Compound; Space group; Functional; Powder SHG coefficient [pm/V]; Largest nonlinear optical coefficient d with fundamental and second harmonic polarised in the same direction [pm/V]; Miller δ [pm/V]
K6InTe4Cl; P63mc, #186; DFT (r2SCAN); 5.50; 13.5; 0.217
MgScAlO4; R3m, #160; DFT (r2SCAN); 0.74; 0.98; 0.053
ZnIn2Te2Se2; P1; DFT (r2SCAN); 57.0; 90.2; 0.174
Ba5Ta2O10; Cmc21, #36; DFT (r2SCAN); 1.21; 1.71; 0.048
Rb2Se2; P-62m; DFT (r2SCAN); 0.24; 0.34; 0.020
ZnTa2O6; P321; DFT (r2SCAN); 0.15; 0.22; 0.002
BaI2; P-62m; DFT (r2SCAN); 0.82; 1.18; 0.026
MgAl10O16; R3m, #160; DFT (r2SCAN); 0.10; 0.15; 0.013